First-principles data

At the DFT-r2SCAN level, NbV8Mo3 (P3m1, trigonal) shows a L* of 83, an a* value of -1, a CIE b* of 1 and a CIE 1976 a,b chroma of 2.

At the r2SCAN+rVV10 level, Bi2O2(SO3) (Pnma, orthorhombic) shows a cell volume per atom of 14 A^3/atom.